At the r²SCAN+U shifted to the HSE06 gap level, triclinic Ba₈Fe₈O₂₁ (space group P1, no. 1) shows a computed optical absorption onset relative to Eg of 0.21 eV, a threshold energy for direct absorption of 10 per micrometer of 2.10 eV, a direct absorption coefficient at 589 nm of 10 per μm and an ideal solar conversion efficiency of a 0.5 micron thick PV cell without phonon-assisted absorption of 25.2 %. At the GGA-PBEsol level, rhombohedral Al₄As₂InP₃ (space group R3m, no. 160) shows an enthalpy of formation of -0.4 eV/atom.